Simulation summary

LaWF6 (Fm-3m) by PBEsol → unit cell volume 658.5 Å³, number of atoms in the cell 32, volume per atom 20.58 Å³
ZnGeSb (P$\bar{3}$m1, #164) by PBEsol → conventional cell volume (6 atoms) 155.2 Å³, volume per atom 25.87 Å³
Ge7Sn3 (Imm2) by HSE06 → unit cell volume (20 atoms) 528.2 Å³, volume per atom 26.41 Å³
RuCuAl$_{4}$ (Cmmm, #65) by r2SCAN → cell volume (12 atoms) 166.4 Å³, volume per atom 13.87 Å³
Sc3Al2N5 (R-3m) by HSE06 → unit cell volume (hexagonal axes) 301.8 Å³, number of formula units Z 3
CsTi28B32O8N8 (P3m1) by r2SCAN+rVV10 → unit cell volume (77 atoms) 780.0 Å³
CsLiSnBr$_{4}$Cl$_{2}$ (C2, #5) by MACE-MPA-0+D3(BJ) (machine-learned potential) → cell volume (18 atoms) 633.8 Å³
AgTlS (Pnma) by r2SCAN → conventional cell volume 291.8 Å³, number of atoms in the cell 12
TlNiCoCl$_{6}$ (P312, #149) by r2SCAN+U+rVV10 → unit cell volume (9 atoms) 223.2 Å³
NiAl$_{3}$ (Pmmm, #47) by r2SCAN → volume of the conventional unit cell (4 atoms) 55.11 Å³
ZnSiTeO$_{6}$ (P$\bar{3}$1c, #163) by r2SCAN → cell volume (18 atoms) 184.1 Å³, volume per atom 10.23 Å³
ZrMoN$_{2}$ (P$\bar{6}$m2, #187) by PBE → cell volume (Z = 1) 52.01 Å³
CaH$_{2}$ (Fm$\bar{3}$m, #225) by LAK → volume of the conventional unit cell (Z = 4) 159.3 Å³, volume per atom 13.28 Å³
Sr2SSe (R-3m) by PET-OMAD-S (machine-learned potential) → cell volume (hexagonal axes, 12 atoms) 337.8 Å³
CuAuAl2Se4 (I-4) by r2SCAN → cell volume (16 atoms) 365.5 Å³
InPd$_{6}$Te (P4/mmm, #123) by HSE06 → cell volume 129.7 Å³, number of atoms in the cell 8, volume per atom 16.21 Å³